{"formula": "Y2RuGa3", "sg": "P63/mmc", "xc": "DFT (r2SCAN)", "second-order elastic constant C11 [GPa]": 165, "second-order elastic constant C12 [GPa]": 70.7, "second-order elastic constant C13 [GPa]": 68.6, "second-order elastic constant C33 [GPa]": 228, "second-order elastic constant C44 [GPa]": 79.9}
{"formula": "As₂P", "sg": "Cm", "xc": "r2SCAN+rVV10", "second-order elastic constant C44 [GPa]": 41.6, "second-order elastic constant C55 [GPa]": 12.6, "second-order elastic constant C66 [GPa]": 11.1, "second-order elastic constant C15 [GPa]": 6.4, "second-order elastic constant C25 [GPa]": 1.5, "second-order elastic constant C35 [GPa]": 3.4}
{"formula": "MgZn2-type ErOs₂", "xc": "DFT (r2SCAN)", "second-order elastic constant C11 [GPa]": 299, "second-order elastic constant C12 [GPa]": 203, "second-order elastic constant C13 [GPa]": 205, "second-order elastic constant C33 [GPa]": 275, "second-order elastic constant C44 [GPa]": 58.5}
{"formula": "NiGa5", "sg": "I4/mcm", "xc": "DFT (r2SCAN)", "second-order elastic constant C11 [GPa]": 160, "second-order elastic constant C12 [GPa]": 31.9, "second-order elastic constant C13 [GPa]": 60.9, "second-order elastic constant C33 [GPa]": 209, "second-order elastic constant C44 [GPa]": 47.1, "second-order elastic constant C66 [GPa]": 46.7}
{"formula": "Ag₂FeSbO₆", "sg": "P2₁/c", "xc": "r2SCAN+U", "second-order elastic constant C11 [GPa]": 275, "second-order elastic constant C12 [GPa]": 122, "second-order elastic constant C13 [GPa]": 112, "second-order elastic constant C22 [GPa]": 273, "second-order elastic constant C23 [GPa]": 109, "second-order elastic constant C33 [GPa]": 230}
{"formula": "La₂RuRh₃P₄", "sg": "P4̄m2", "xc": "DFT (r2SCAN)", "second-order elastic constant C11 [GPa]": 274, "second-order elastic constant C12 [GPa]": 113, "second-order elastic constant C13 [GPa]": 107, "second-order elastic constant C33 [GPa]": 251, "second-order elastic constant C44 [GPa]": 91.5, "second-order elastic constant C66 [GPa]": 82.6}
{"formula": "Ta₃Al₂Si₄", "sg": "C2", "xc": "DFT (r2SCAN)", "second-order elastic constant C11 [GPa]": 370, "second-order elastic constant C12 [GPa]": 72.5, "second-order elastic constant C13 [GPa]": 68.7, "second-order elastic constant C22 [GPa]": 345, "second-order elastic constant C23 [GPa]": 77.5, "second-order elastic constant C33 [GPa]": 450}
{"formula": "Cu2CdSiTeSe3", "sg": "Cm", "xc": "DFT (r2SCAN)", "second-order elastic constant C44 [GPa]": 34.8, "second-order elastic constant C55 [GPa]": 34.7, "second-order elastic constant C66 [GPa]": 16.2, "second-order elastic constant C15 [GPa]": 0.6, "second-order elastic constant C25 [GPa]": -0.3, "second-order elastic constant C35 [GPa]": 0.5}
{"formula": "NiPtIn₄", "sg": "P4/mmm", "xc": "DFT (r2SCAN)", "second-order elastic constant C11 [GPa]": 144, "second-order elastic constant C12 [GPa]": 74.2, "second-order elastic constant C13 [GPa]": 77.1, "second-order elastic constant C33 [GPa]": 152, "second-order elastic constant C44 [GPa]": 36.9, "second-order elastic constant C66 [GPa]": 37.3}
{"formula": "Zr4CoPd", "sg": "P4/mcc", "xc": "DFT (r2SCAN)", "second-order elastic constant C11 [GPa]": 171, "second-order elastic constant C12 [GPa]": 138, "second-order elastic constant C13 [GPa]": 83.3, "second-order elastic constant C33 [GPa]": 182, "second-order elastic constant C44 [GPa]": 21.0, "second-order elastic constant C66 [GPa]": 8.1}
{"formula": "Ca₂LaNbO₆", "sg": "Pc", "xc": "DFT (r2SCAN)", "second-order elastic constant C11 [GPa]": 230, "second-order elastic constant C12 [GPa]": 112, "second-order elastic constant C13 [GPa]": 90.1, "second-order elastic constant C22 [GPa]": 232, "second-order elastic constant C23 [GPa]": 86.4, "second-order elastic constant C33 [GPa]": 212}
{"formula": "La₅W₂O₁₂", "sg": "C2/m", "xc": "r2SCAN+U", "second-order elastic constant C11 [GPa]": 260, "second-order elastic constant C12 [GPa]": 95.5, "second-order elastic constant C13 [GPa]": 120, "second-order elastic constant C22 [GPa]": 250, "second-order elastic constant C23 [GPa]": 90.4, "second-order elastic constant C33 [GPa]": 235}
{"formula": "Sr₃Ca₄Au₄", "sg": "Immm", "xc": "DFT (r2SCAN)", "second-order elastic constant C11 [GPa]": 46.3, "second-order elastic constant C12 [GPa]": 30.1, "second-order elastic constant C13 [GPa]": 31.7, "second-order elastic constant C22 [GPa]": 50.7, "second-order elastic constant C23 [GPa]": 24.1, "second-order elastic constant C33 [GPa]": 50.7}
{"formula": "ZnTi₂Sn₂O₇", "sg": "C2/c", "xc": "r2SCAN+rVV10", "second-order elastic constant C11 [GPa]": 90.0, "second-order elastic constant C12 [GPa]": 7.8, "second-order elastic constant C13 [GPa]": 37.5, "second-order elastic constant C22 [GPa]": 40.8, "second-order elastic constant C23 [GPa]": 18.4, "second-order elastic constant C33 [GPa]": 73.5}
{"formula": "BaIn₂F₈", "sg": "C2/m", "xc": "DFT (r2SCAN)", "second-order elastic constant C44 [GPa]": 41.7, "second-order elastic constant C55 [GPa]": 52.9, "second-order elastic constant C66 [GPa]": 13.4, "second-order elastic constant C15 [GPa]": -2.4, "second-order elastic constant C25 [GPa]": -19.9, "second-order elastic constant C35 [GPa]": -15.1}
{"formula": "CoGaCrO4", "sg": "P4122", "xc": "r2SCAN+U and HSE06", "second-order elastic constant C11 [GPa]": 318, "second-order elastic constant C12 [GPa]": 108, "second-order elastic constant C13 [GPa]": 159, "second-order elastic constant C33 [GPa]": 267, "second-order elastic constant C44 [GPa]": 106, "second-order elastic constant C66 [GPa]": 53.9}
{"formula": "NiPdAlF₆", "sg": "C2/c", "xc": "r2SCAN+U", "second-order elastic constant C46 [GPa]": -2.9}
{"formula": "C8H8HoNO9", "sg": "P-1", "xc": "r2SCAN+rVV10", "second-order elastic constant C45 [GPa]": -3.4, "second-order elastic constant C46 [GPa]": 1.0, "second-order elastic constant C56 [GPa]": -5.2}
{"formula": "Y2RhSi3", "sg": "P63/mmc", "xc": "DFT (r2SCAN)", "second-order elastic constant C11 [GPa]": 267, "second-order elastic constant C12 [GPa]": 89.1, "second-order elastic constant C13 [GPa]": 48.9, "second-order elastic constant C33 [GPa]": 152, "second-order elastic constant C44 [GPa]": 65.2}
{"formula": "VWCr", "sg": "I4mm", "xc": "DFT (r2SCAN)", "second-order elastic constant C11 [GPa]": 470, "second-order elastic constant C12 [GPa]": 156, "second-order elastic constant C13 [GPa]": 167, "second-order elastic constant C33 [GPa]": 455, "second-order elastic constant C44 [GPa]": 89.6, "second-order elastic constant C66 [GPa]": 88.3}
{"formula": "C₂H₆N₄O₄PRb", "sg": "Fdd2", "xc": "r2SCAN+rVV10", "second-order elastic constant C11 [GPa]": 47.2, "second-order elastic constant C12 [GPa]": 22.0, "second-order elastic constant C13 [GPa]": 24.4, "second-order elastic constant C22 [GPa]": 66.2, "second-order elastic constant C23 [GPa]": 17.7, "second-order elastic constant C33 [GPa]": 39.7}
{"formula": "La4Cu2Au5", "sg": "P2/m", "xc": "DFT (r2SCAN)", "second-order elastic constant C44 [GPa]": 20.5, "second-order elastic constant C55 [GPa]": 17.3, "second-order elastic constant C66 [GPa]": 21.3, "second-order elastic constant C15 [GPa]": 5.4, "second-order elastic constant C25 [GPa]": -3.2, "second-order elastic constant C35 [GPa]": 3.7}
{"formula": "Mn2GaV2Se8", "sg": "Imm2", "xc": "DFT (r2SCAN)", "second-order elastic constant C11 [GPa]": 99.3, "second-order elastic constant C12 [GPa]": 21.9, "second-order elastic constant C13 [GPa]": 32.7, "second-order elastic constant C22 [GPa]": 98.5, "second-order elastic constant C23 [GPa]": 37.4, "second-order elastic constant C33 [GPa]": 75.6}
{"formula": "PdV₂O₆", "sg": "C2/c", "xc": "DFT (r2SCAN)", "second-order elastic constant C44 [GPa]": 20.4, "second-order elastic constant C55 [GPa]": 4.5, "second-order elastic constant C66 [GPa]": 50.0, "second-order elastic constant C15 [GPa]": -14.0, "second-order elastic constant C25 [GPa]": -2.7, "second-order elastic constant C35 [GPa]": -9.3}